formula, symmetry, functional, energy width ΔE of the hyperbolic window [eV], average interband ε₂ between 800 and 2500 nm
La2Mg4IrPd, Amm2, r2SCAN, 0.00, 35
YRuSi2, Pnma, r2SCAN, 0.00, 39
La4Ag3Au, P4/mmm, r2SCAN, 0.00, 23
MgCu2Ga4, C2/m, r2SCAN, 0.00, 60
CaY4Al5, P4/mmm, r2SCAN, 0.00, 21
NiAgZn6, P4/mmm, r2SCAN, 0.00, 24
Ti8C3N, P63mc, r2SCAN, 0.00, 38
Mg4Al3, P6/mmm, r2SCAN, 0.00, 60
Mg2PdGa3, P63/mmc, r2SCAN, 0.00, 49
Ca2PdGa6, P-3m1, r2SCAN, 0.00, 55
Ca3Zn4Si2, C2/m, r2SCAN, 0.02, 18
shandite Rh3Tl2S2, -, r2SCAN, 0.00, 26